According to SevenNet-l3i5 (machine-learned potential), Au4Li3 (Immm) has a conventional cell volume (Z = 2) of 227.2 Å³ and a volume per atom of 16.23 Å³.
At the DFT-r2SCAN level, EuTiNb2N4 (P-3m1) shows a conventional cell volume of 90.64 Å³ and a number of formula units Z of 1.
According to DFT-r2SCAN, Li3Mn4CoNi4Si4 (P-43m) has a unit cell volume of 185.0 Å³, a number of formula units Z of 1 and a volume per atom of 11.56 Å³.
According to DFT-r2SCAN, UFeSi2 (Immm) has a volume of the unit cell (Z = 8) of 522.9 Å³.
According to r2SCAN+rVV10, Ag2CuTaSe4 (P-42m) has a cell volume V (8 atoms) of 211.8 Å³.
At the DFT-r2SCAN level, BaMo3Se3 (P63/m) shows a volume of the unit cell of 318.1 Å³, a number of formula units Z of 2 and a volume per atom of 22.72 Å³.
At the DFT-r2SCAN level, Sr3UO6 (tristrontium uranate) (P2_1/c) shows a cell volume V (20 atoms) of 323.2 Å³.
At the r2SCAN+rVV10 level, Au2Sc2SnS4 (C2/m) shows a conventional cell volume of 2246 Å³, a number of formula units Z of 12 and a volume per atom of 20.80 Å³.